Computed values

## rock-salt SrSe
PET-OMAD-S (machine-learned potential) results
unit cell volume (Z = 4): 238.0 Å³